Calculated properties

At the MS1 level, Nb3Ru5Ir4 intermetallic (space group #47) shows a cell volume (12 atoms) of 173.3 Å³.